Calculated properties

amorphous Si19Ge14S36Se31 by r2SCAN (remark: a learned potential made the glass) → static dielectric constant ε0 5.781
MnRh5Al2 (space group P4/mmm) by r2SCAN → volume 14 Å3/atom
TmCuGe (space group P63/mmc), (0001) surface, ending in CuGe over Tm and, on the other side, ending in Tm over CuGe by r2SCAN → averaged surface energy E_surf 1.80 J m⁻², mean direction-averaged surface stress (tensile positive) 1.2 N/m
ordered Hg0.5Cd0.5Se (space group R3m) by MACE-MPA-0 (machine-learned potential) → volume 31 Å3/atom
C20H34N2NiO10 (space group P-1) by r²SCAN+rVV10 → me* at 8° from a 13 m_0
Al2GeO5 (space group Pnnm) by r2SCAN → formation energy -2.7 eV per atom
NbPt2Be (space group P4/mmm) by r2SCAN → electronic density of states at the Fermi level N(EF) 0.38 per eV per atom
CsLiB2Br8 (space group R-3) by r²SCAN+rVV10 → average net Bader charge per Cs atom 0.85 e, average net Bader charge per Li atom 0.92 e, average net Bader charge per B atom 1.51 e, average net Bader charge per Br atom -0.60 e
VNi2Al3 (space group P4/mmm) by r2SCAN → bare intraband plasma frequency ħω_p 3.64 eV, lowest bare plasma energy over all polarisations 2.78 eV, lowest plasmon excitation energy 18.27 eV, quasi-static Q_LSPR (−ε1/ε2) at 633 nm 0.16, solar absorptivity of the opaque material 42 %, visible transmittance T_vis at a film thickness of 10 nm 23 %
SrLaFe2O6 (space group R32) by r²SCAN+U → volume 12 Å3/atom
CrVW2O8 (space group Cmmm) by r²SCAN+U → Cr-site μ_spin magnitude (incl. SOC) 2.47 μ_B, V-site μ_spin magnitude (incl. SOC) 1.55 μ_B, W-site μ_spin magnitude (incl. SOC) 0.49 μ_B, total spin moment (SOC included) 6.96 μB per formula unit
melt-quenched amorphous ZrO2–HfO2–Ta2O5 (69.8 mol% ZrO2, 26 mol% HfO2, 4.2 mol% Ta2O5) by r²SCAN+rVV10 (remark: a learned potential made the glass; this method failed its lab check; its conductivities tend to be low) → Allen-Feldman thermal conductivity at 100 K 0.451 W m-1 K-1, Allen-Feldman thermal conductivity at 150 K 0.640 W m-1 K-1, Allen-Feldman thermal conductivity at 200 K 0.779 W m-1 K-1, Allen-Feldman thermal conductivity at 250 K 0.877 W m-1 K-1, Allen-Feldman thermal conductivity at 400 K 1.03 W m-1 K-1, Allen-Feldman thermal conductivity at 500 K 1.08 W m-1 K-1
Li2SiO3 (space group Cmc21) by r2SCAN → single-crystal elastic constant C11 159 GPa, single-crystal elastic constant C12 46.8 GPa, single-crystal elastic constant C13 47.4 GPa, single-crystal elastic constant C22 141 GPa, single-crystal elastic constant C23 47.1 GPa, single-crystal elastic constant C33 158 GPa
6H-SiC(0001) contacted by MoAl5 by r2SCAN → specific interfacial energy 1.71 J m⁻²
Sr2OPo (space group P4/nmm) by GAM → lowest optical phonon frequency at Γ (imaginary shown as negative) 38.15 1/cm, ε∞ (isotropic average) 6.031, orientationally averaged refractive index in the long-wavelength limit 2.456, double refraction (ne − no) -0.176
DyVO4 (space group I41/amd) by r2SCAN → magnitude of the O quadrupole coupling constant 1.20 MHz, highest ν_NQR(O) 0.332 MHz